formula & symmetry & theory & result \\
\hline
PaGeMoO6 & P-31c & r2SCAN+U & quadrupole coupling size (Mo) 0.436 MHz; highest NQR line (Mo) 0.131 MHz; field gradient Vzz (O) 8.01 ×10²¹ V/m²; field gradient's asymmetry (O) 0.57; quadrupole coupling size (O) 4.96 MHz; highest NQR line (O) 1.41 MHz \\
ScHf2Zr7 & Immm & DFT (r2SCAN) & quadrupole coupling size (Hf) 726 MHz; highest NQR line (Hf) 142 MHz \\
Cs$_2$Rb$_5$O$_2$Cl$_3$ & I4/mmm, No. 139 & r2SCAN+rVV10 & quadrupole coupling size (O) 0.0038 MHz; highest NQR line (O) 0.0011 MHz \\
C5H4CuN3O & Pnma & r2SCAN+rVV10 & quadrupole coupling size (O) 5.78 MHz; highest NQR line (O) 1.72 MHz \\
Gd$_2$GaGe & Amm2, No. 38 & DFT (r2SCAN) & quadrupole coupling size (Ge) 28.9 MHz; highest NQR line (Ge) 4.70 MHz \\
BaPd$_4$As$_2$ & Cmmm, No. 65 & DFT (r2SCAN) & quadrupole coupling size (As) 76.0 MHz; highest NQR line (As) 39.2 MHz \\
SrCoP$_2$O$_7$ & P2$_1$/c, No. 14 & r2SCAN+U & quadrupole coupling size (Co) 85.2 MHz; highest NQR line (Co) 16.7 MHz \\
NiGeTeO$_6$ & P$\bar{3}$1c, No. 163 & r2SCAN+U & quadrupole coupling size (Ge) 11.3 MHz; highest NQR line (Ge) 1.89 MHz; field gradient Vzz (Te) 4.65 ×10²¹ V/m²; field gradient's asymmetry (Te) 0.00; field gradient Vzz (O) -12.4 ×10²¹ V/m²; field gradient's asymmetry (O) 0.57 \\
RbNa$_2$Sn$_2$Br$_7$ & Imm2, No. 44 & r2SCAN+rVV10 & quadrupole coupling size (Na) 0.516 MHz; highest NQR line (Na) 0.263 MHz; field gradient Vzz (Sn) -1.46 ×10²¹ V/m²; field gradient's asymmetry (Sn) 0.37 \\
Sr$_2$MnCrO$_6$ & P4/mmm, No. 123 & r2SCAN+U & quadrupole coupling size (Mn) 5.59 MHz; highest NQR line (Mn) 1.68 MHz; field gradient Vzz (Cr) 0.84 ×10²¹ V/m²; field gradient's asymmetry (Cr) 0.00; quadrupole coupling size (Cr) 3.04 MHz; highest NQR line (Cr) 1.52 MHz \\
BaTi$_2$F$_{10}$ & C2/c, No. 15 & DFT (r2SCAN) & quadrupole coupling size (Ti) 21.6 MHz; highest NQR line (Ti) 4.26 MHz \\
NbPd$_2$Pt$_9$ & P4/mmm, No. 123 & DFT (r2SCAN) & quadrupole coupling size (Pd) 26.6 MHz; highest NQR line (Pd) 7.97 MHz \\
(BrF$_4$)(AsF$_6$) & P$\bar{1}$, No. 2 & r2SCAN+rVV10 & quadrupole coupling size (Br) 208 MHz; highest NQR line (Br) 108 MHz \\
RbNaTlSb & R3m & r2SCAN+rVV10 & quadrupole coupling size (Na) 4.49 MHz; highest NQR line (Na) 2.24 MHz; field gradient Vzz (Tl) -0.29 ×10²¹ V/m²; field gradient's asymmetry (Tl) 0.00; field gradient Vzz (Sb) -5.04 ×10²¹ V/m²; field gradient's asymmetry (Sb) 0.00 \\
BaNi2As4 & I4/mmm & DFT (r2SCAN) & quadrupole coupling size (Ni) 2.19 MHz; highest NQR line (Ni) 1.09 MHz; field gradient Vzz (As) -17.6 ×10²¹ V/m²; field gradient's asymmetry (As) 0.98; quadrupole coupling size (As) 133 MHz; highest NQR line (As) 76.1 MHz \\
Hf4InAl & C2/m & DFT (r2SCAN) & quadrupole coupling size (Al) 7.82 MHz; highest NQR line (Al) 2.10 MHz \\
CaAsN & P2$_1$/m, No. 11 & DFT (r2SCAN) & quadrupole coupling size (As) 110 MHz; highest NQR line (As) 56.4 MHz; field gradient Vzz (N) 6.41 ×10²¹ V/m²; field gradient's asymmetry (N) 0.02; quadrupole coupling size (N) 3.17 MHz; highest NQR line (N) 2.39 MHz \\
MoCrMn4 & F-43m & DFT (r2SCAN) & quadrupole coupling size (Cr) 2.72 MHz; highest NQR line (Cr) 1.39 MHz; field gradient Vzz (Mn) 1.53 ×10²¹ V/m²; field gradient's asymmetry (Mn) 0.83; quadrupole coupling size (Mn) 12.2 MHz; highest NQR line (Mn) 3.33 MHz \\
Eu$_2$Co$_2$GeC & Immm, No. 71 & DFT (r2SCAN) & quadrupole coupling size (Co) 38.6 MHz; highest NQR line (Co) 7.83 MHz; field gradient Vzz (Ge) -12.9 ×10²¹ V/m²; field gradient's asymmetry (Ge) 0.68; quadrupole coupling size (Ge) 60.9 MHz; highest NQR line (Ge) 9.76 MHz \\
ScHf & Pmmn & DFT (r2SCAN) & quadrupole coupling size (Hf) 920 MHz; highest NQR line (Hf) 184 MHz \\
Ra$_2$PuSnO$_6$ & Fm$\bar{3}$m, No. 225 & r2SCAN+U & quadrupole coupling size (O) 3.34 MHz; highest NQR line (O) 0.999 MHz \\
Hf$_2$S (dihafnium sulfide) & P6$_3$/mmc, No. 194 & DFT (r2SCAN) & quadrupole coupling size (S) 3.29 MHz; highest NQR line (S) 1.64 MHz \\
2H-silver ferrite & P6$_3$/mmc, No. 194 & r2SCAN+U & quadrupole coupling size (O) 2.55 MHz; highest NQR line (O) 0.765 MHz \\
Hf$_4$ZrIn & C2/m, No. 12 & DFT (r2SCAN) & quadrupole coupling size (In) 22.1 MHz; highest NQR line (In) 3.58 MHz \\
Ba$_4$NiRe$_2$O$_{12}$ & R$\bar{3}$m, No. 166 & r2SCAN+U & quadrupole coupling size (Re) 185 MHz; highest NQR line (Re) 55.5 MHz \\
Ba$_3$Au$_4$In$_4$ & I$\bar{4}$3m, No. 217 & DFT (r2SCAN) & quadrupole coupling size (In) 1.85 MHz; highest NQR line (In) 0.308 MHz \\
HfZrFe2 & P4/mmm & DFT (r2SCAN) & quadrupole coupling size (Zr) 7.81 MHz; highest NQR line (Zr) 2.34 MHz; field gradient Vzz (Fe) 0.68 ×10²¹ V/m²; field gradient's asymmetry (Fe) 0.76 \\
Ta$_2$Co$_3$Ni$_2$ & C2/m, No. 12 & DFT (r2SCAN) & quadrupole coupling size (Ni) 9.44 MHz; highest NQR line (Ni) 4.77 MHz \\
Sr6MgAl & I4/mmm & DFT (r2SCAN) & quadrupole coupling size (Al) 1.36 MHz; highest NQR line (Al) 0.407 MHz \\